DFT results

With PBE, we obtain for Ba1 Cd3 In2 [P6/mmm] a conventional cell volume (6 atoms) of 173.3 Å³ and a volume per atom of 28.89 Å³. Calculations on Au1 In1 Sc1 Zn1 [F-43m] with PET-OMat-S (machine-learned potential) yield a volume of the conventional unit cell (Z = 4) of 304.6 Å³. With PBEsol, we obtain for Mo2 Nb1 W2 [Fmm2] a unit-cell volume (Z = 4) of 316.3 Å³ and a volume per atom of 15.82 Å³. Calculations on Mg8 Sb16 Sn7 Tc1 [P-4] with r²SCAN+rVV10 yield a cell volume V of 1082 Å³ and a number of formula units Z of 1. With PBEsol, we obtain for β-K3AlF6 [I4/m] a cell volume V of 1517 Å³ and a number of formula units Z of 10. Calculations on Ba1 Cu2 F8 Pb1 [I422] with r²SCAN yield a cell volume V of 372.0 Å³ and a number of formula units Z of 2. Calculations on Au4 Ba1 Si4 Sr3 [C2/m] with vdW-DF2 yield a conventional cell volume of 661.3 Å³, a number of atoms in the cell of 24 and a volume per atom of 27.56 Å³. Calculations on As1 Cs2 Cu1 [Cmcm] with r²SCAN+rVV10 yield a unit cell volume (16 atoms) of 538.6 Å³.